Calculated properties

KNa2TiCl6 (P1, #1)
functional: r2SCAN+U+rVV10
effective hole mass 14° away from the [110] direction: 8.7 m_e
effective hole mass 14° away from the [1−11] direction: 13 m_e

AlCoAg14 (Cmmm, #65)
functional: EAM (force field)
lowest zone-center optical phonon frequency (negative if imaginary): 62.88 1/cm